{"formula": "RbErS2", "sg": "R-3m", "xc": "r²SCAN+rVV10", "remark": "4f moments left out", "total spin moment [μB per formula unit]": 0.00}
{"formula": "K3NpPu2O9", "sg": "P-3m1", "xc": "DFT (r2SCAN)", "magnetic moment per formula unit [μB]": 0.00}
{"formula": "Sr2Hf3O8", "sg": "C2/m", "xc": "hybrid DFT (HSE06)", "magnetic moment [μB/formula unit]": 0.00}
{"formula": "BiAsTeSe2", "sg": "R3m", "xc": "HSE06+D3", "magnetic moment per formula unit [μB]": 0.00}
{"formula": "Ga2Sn2O5", "sg": "P2/c", "xc": "r²SCAN+rVV10", "magnetic moment per formula unit [μB]": 0.00}
{"formula": "CrAl3", "sg": "I4/mmm", "xc": "DFT (r2SCAN)", "net moment per formula unit [μB]": 0.00}
{"formula": "LiYVO4", "sg": "Pbcm", "xc": "r²SCAN+U", "total magnetic moment per formula unit [μB]": 0.00}
{"formula": "Zr8O3N", "sg": "P2/m", "xc": "DFT (r2SCAN)", "magnetic moment per formula unit [μB]": 0.00}
{"formula": "MnP3O9", "sg": "Cc", "xc": "PBE+U", "total magnetic moment [μB per formula unit]": 4.00}
{"formula": "ZrW2O7", "sg": "Pc", "xc": "r²SCAN+rVV10", "net magnetic moment [μB per formula unit]": 0.12}
{"formula": "ZrTe3", "sg": "P21/m", "xc": "r²SCAN+rVV10", "magnetic moment [μB/formula unit]": 0.00}
{"formula": "Zn2CrO4", "sg": "C2/c", "xc": "N12", "remark": "another spin order may be lower", "total magnetic moment [μB per formula unit]": 2.00}